{"compound": "In2Al3N4Sb", "space_group": "Imm2", "method": "PBEsol", "cell volume V [Å³]": 298.9, "number of formula units Z": 2}
{"compound": "triclinic CdGaAlSTeSe2", "space_group": "P1", "method": "PBEsol", "cell volume V [Å³]": 183.3, "number of formula units Z": 1}
{"compound": "hexagonal HfWN2", "space_group": "P-6m2", "method": "r2SCAN", "cell volume V (4 atoms) [Å³]": 50.20}
{"compound": "tetragonal ZrGeSi4N8", "space_group": "I-4", "method": "PET-OMat-S (machine-learned potential)", "cell volume V [Å³]": 308.7, "number of atoms in the cell": 28, "volume per atom [Å³]": 11.03}
{"compound": "cubic Fe4CoRh", "space_group": "F-43m", "method": "MS-B86bl", "cell volume V [Å³]": 288.3, "number of atoms in the cell": 24, "volume per atom [Å³]": 12.01}
{"compound": "hexagonal Dy3AgGeS7", "space_group": "P63", "method": "r2SCAN", "cell volume V [Å³]": 498.0, "number of formula units Z": 2, "volume per atom [Å³]": 20.75}
{"compound": "rhombohedral AsSbSeTe2", "space_group": "R3m", "method": "PBE+D3(BJ)", "cell volume V (hexagonal axes, 15 atoms) [Å³]": 412.4, "volume per atom [Å³]": 27.49}
{"compound": "tetragonal TiWMo2Si8", "space_group": "I-4m2", "method": "PBE", "cell volume V (Z = 2) [Å³]": 330.6}
{"compound": "orthorhombic cesium sulphate", "method": "PET-MAD (a learned potential that was trained on r2SCAN), at its own relaxed structure and not DFT's", "cell volume V [Å³]": 563.1, "number of formula units Z": 4}
{"compound": "tetragonal TaPtAl", "space_group": "I4mm", "method": "PET-OMat-S (machine-learned potential)", "cell volume V (Z = 2) [Å³]": 94.80, "volume per atom [Å³]": 15.80}
{"compound": "monoclinic IrAlCl6", "space_group": "C2/m", "method": "rev-vdW-DF2", "cell volume V (Z = 4) [Å³]": 709.1}
{"compound": "ScTi3Sb4", "space_group": "P-3m1", "method": "r2SCAN+rVV10", "cell volume V [Å³]": 1267, "number of formula units Z": 7, "volume per atom [Å³]": 22.63}